[an estimate of the branch point (r²SCAN+rVV10)] Ge3 Se1 Te2 in P3̄m1, No. 164: E_BP − E_VBM = -0.63 eV